Simulation summary

BeNi2Co2B4 [Immm, orthorhombic] / r²SCAN / cell volume V (18 atoms): 146.3 Å³
C15 Ni2La [Fd-3m, cubic] / GGA-PBEsol / unit cell volume: 385.4 Å³ / number of formula units Z: 8
CdPb2S3 [Immm, orthorhombic] / GGA-PBEsol / volume of the unit cell: 284.3 Å³ / number of formula units Z: 2
Ge4SSeTe2 [C2/m] / DFT-LDA / cell volume V (16 atoms): 358.7 Å³
TaKF6 [R-3, rhombohedral] / TM / volume of the conventional unit cell (hexagonal axes, 24 atoms): 556.5 Å³
GaInSe2 [P-1, triclinic] / r²SCAN / cell volume: 222.4 Å³ / number of atoms in the cell: 8 / volume per atom: 27.79 Å³
C26H18N4 [P-1, triclinic] / r²SCAN+rVV10 / unit cell volume (Z = 1): 461.3 Å³
Al3GaSb4 [I-42m, tetragonal] / r²SCAN+rVV10 / volume of the unit cell (16 atoms): 464.0 Å³
ReTcCl8 [Pc] / r²SCAN+rVV10 / unit-cell volume: 473.0 Å³ / number of atoms in the cell: 20
CoRuSi4 [R-3m, rhombohedral] / MACE-MPA-0 (machine-learned potential) / conventional cell volume (hexagonal axes, 36 atoms): 505.7 Å³
SrZn2 [Imma] / r²SCAN / conventional cell volume (Z = 4): 280.9 Å³
Ga2InAs2Sb [Imm2, orthorhombic] / PET-OMat-S (machine-learned potential) / unit cell volume: 332.1 Å³ / number of formula units Z: 2
hexagonal close-packed Li / DFT-LDA / cell volume V: 37.96 Å³ / number of atoms in the cell: 2
Be15GaSn16P32 [P-4] / r²SCAN / unit-cell volume: 1283 Å³ / number of formula units Z: 1
Sn3La6O2 [I4/mmm, tetragonal] / MACE-MPA-0 (machine-learned potential) / unit cell volume: 644.9 Å³ / number of atoms in the cell: 22
Rb3Cr3SeS5 [Cm] / MACE-MPA-0 (machine-learned potential) / cell volume V: 540.1 Å³ / number of formula units Z: 2 / volume per atom: 22.51 Å³
CuNiCa2P2 [P-6m2, hexagonal] / r²SCAN / conventional cell volume: 108.2 Å³ / number of atoms in the cell: 6
MnSeO3 [C2/m, monoclinic] / r²SCAN+U / conventional cell volume (Z = 4): 304.4 Å³
Ta21Se4S3 [Cm, monoclinic] / r²SCAN / unit cell volume: 1054 Å³ / number of formula units Z: 2
NbNi [Pmma] / TM / unit cell volume (Z = 2): 55.72 Å³ / volume per atom: 13.93 Å³
Ga3InTe2Se2 [P1, triclinic] / MACE-MPA-0+D3(BJ) (machine-learned potential) / volume of the conventional unit cell: 227.6 Å³ / number of formula units Z: 1
Rh3MnH4 [Pm-3m, cubic] / r²SCAN / unit-cell volume (Z = 1): 64.64 Å³ / volume per atom: 8.080 Å³
rock-salt ZnSe / r²SCAN+D3(BJ) / volume of the unit cell (8 atoms): 147.1 Å³
MoScO4 [C2/m, monoclinic] / r²SCAN+rVV10 / conventional cell volume: 273.4 Å³ / number of atoms in the cell: 24 / volume per atom: 11.39 Å³